We ran r²SCAN+rVV10 on AuKSe (space group Cmcm, no. 63) and found that its nearest neighbours (Au–Se) is 2.44 Å and its nearest neighbours (K–Se) is 3.28 Å.
When Fe_Al in Al2O3 glass (site-averaged) is calculated with hybrid DFT (HSE06) (remark: this method missed its lab check; a learned potential made the glass; only 3 of 6 sites gave a value), the vertical level above valence band (charge 0 to +1) is -0.29 eV and the vertical level below conduction band (charge 0 to +1) is 5.71 eV.
We ran r²SCAN with HSE06 band edges on Va_As in BeSiAsP (space group I212121, no. 24) (optimal growth conditions for forming the defect) and found that its formation energy with Fermi level at valence band top (charge +1) is 1.74 eV, its formation energy with Fermi level at valence band top (charge 0) is 2.59 eV and its formation energy with Fermi level at valence band top (charge -1) is 4.00 eV.
We ran DFT (LDA) on HfCdN2 (space group R-3m, no. 166) and found that its theoretical smallest direct gap is 2.465 eV.
When Ca2Co3O8 (space group P-1) (at 600 K) is calculated with r²SCAN+U, the lattice thermal conductivity (a) is 9.2 W/(m K), the lattice thermal conductivity (b) is 8.8 W/(m K) and the lattice thermal conductivity (c) is 6.7 W/(m K).
When electrons in Bi2O2Te (space group I4/mmm) is calculated with r²SCAN+SOC (remark: The undoped crystal's own electrons and holes change the coefficient by 10 μV/K or more up to 10¹⁹ per cm³ at 300 K, up to 10²⁰ at 600 K and up to 10²⁰ at 900 K, and the second set's often at heavier doping and lower temperature too. Those values, of which some even have their sign reversed, hang on the overlap, and on giving electrons and holes the same relaxation time. r2SCAN can close a real gap. HSE06 gives these bands a gap of 0.05 eV), the Seebeck coefficient at 600 K (doping 1e+18 per cm³) is -4 μV/K, the Seebeck coefficient at 600 K (doping 1e+19 per cm³) is -10 μV/K, the Seebeck coefficient at 600 K (doping 1e+20 per cm³) is -63 μV/K and the Seebeck coefficient at 600 K (doping 1e+21 per cm³) is -42 μV/K.
We ran hybrid DFT (HSE06) on C12H14BrCuN2 (space group P-1) and found that its theoretical least direct gap is 2.95 eV and its theoretical band gap with spin-orbit coupling is 2.93 eV.
We ran DFT (r2SCAN) on Rb6AsF12 (space group R-3, no. 148) and found that its magnetisation is 0.025 T and its spin polarisation at Fermi level is -100 %.
When Sc5CoIn2 (space group Pbam) is calculated with DFT (r2SCAN), the electrons per atom (filled shells, In 5p) is 2.8 and the band centre from the Fermi level (filled shells, In 5p) is -1.98 eV.
We ran HISS+SOC on SnLa2BaO6 (space group R3, no. 146) and found that its theoretical band gap is 5.54 eV.
We ran DFT (r2SCAN) on IrYNa2O6 (space group P21/c, no. 14) and found that its nearest neighbours (Ir–O) is 1.89 Å, its nearest neighbours (Y–O) is 2.22 Å and its nearest neighbours (Na–O) is 2.37 Å.
We ran r²SCAN+SOC on electrons in C14H8Li2O4 (space group P21/c) and found that its highest power factor over relaxation time (300 K) is 9.9 ×10¹⁰ W/(m K² s), its highest power factor over relaxation time (600 K) is 14 ×10¹⁰ W/(m K² s) and its highest power factor over relaxation time (900 K) is 14 ×10¹⁰ W/(m K² s).
When Sn4Mn6LaGe2 (space group P6/mmm, no. 191) is calculated with DFT (r2SCAN), the plasma frequency is 3.57 eV, the rms Fermi velocity is 3.88 ×10⁵ m/s, the resistivity times mean free path is 17.3 ×10⁻¹⁶ Ω m², the lowest plasma frequency is 3.22 eV, the highest plasma frequency is 3.74 eV and the resistivity times mean free path along best axis is 16.0 ×10⁻¹⁶ Ω m².
When UK2Sb2S6 (space group C2/m, no. 12) is calculated with r²SCAN+rVV10, the electron density of states mass is 9.8 m_e, the effective density of conduction states at 300 K is 7.7e+20 per cm³, the distance to the next conduction band of its spin is 0.00 eV, the hole mass is 13 m_e, the hole density of states mass is 8.0 m_e and the effective density of valence states at 300 K is 5.7e+20 per cm³.
We ran HSE06+SOC on p-type conduction in wurtzite-stannite HgCu2SiSe4 and found that its highest power factor over relaxation time (with a coefficient of at least 100 microvolt per K, 300 K) is 7.0 ×10¹⁰ W/(m K² s).
When TiGe2O6 (space group C2/c) is calculated with DFT (r2SCAN), the energy of formation is -2.27 eV/atom.